Simulation summary

Calculations on Pu<sub>3</sub>BrCl<sub>7</sub> [P3m1, trigonal] with r2SCAN+rVV10 yield a layer thickness d (between outermost atomic centres) of 3.19 angstrom, an interlayer spacing in the crystal of 5.89 angstrom and a minimum interlayer atom–atom distance of 3.66 angstrom.
Calculations on Nb<sub>2</sub>PtSe<sub>7</sub> [C2/m, monoclinic] with r2SCAN+rVV10 yield a layer thickness d (between outermost atomic centres) of 5.92 angstrom, an interlayer spacing in the crystal of 6.66 angstrom and a minimum interlayer atom–atom distance of 3.33 angstrom.
Calculations on C<sub>7</sub>H<sub>12</sub>AgNO<sub>3</sub>S [C2, monoclinic] with r2SCAN+rVV10 yield a layer thickness d (between outermost atomic centres) of 14.32 angstrom, an interlayer spacing in the crystal of 13.14 angstrom and a minimum interlayer atom–atom distance of 2.34 angstrom.